DFT results

| crystal | method | conventional cell volume (8 atoms) [Å³] |
|---|---|---|
| B20 cobalt monogermanide | DFT (PBEsol) | 95.28 |